Simulation summary

ZrMo3O8 (P3m1), (11-20) surface / r2SCAN / E_vac − E_VBM 5.0 eV
Cs2AuBi (P42/m), (0 0 1) surface / r2SCAN / E_vac − E_VBM 1.7 eV
LiLa4NiO8 (Cmmm), (1 3 1) surface, a half layer of O termination above 2 La, from the bulk band edges / r2SCAN+U / E_vac − E_VBM 5.7 eV
Sn4GeTe5 (I4), (100) surface, 19.7 Å film / LDA / E_vac − E_VBM 4.7 eV
Ba2Nb2O7 (Pnma), (0 0 1) surface / r2SCAN+rVV10 / E_vac − E_VBM 7.3 eV
Y2Te3 (yttrium(III) telluride) (Immm), (0 1 1) surface / r2SCAN+rVV10 / E_vac − E_VBM 5.6 eV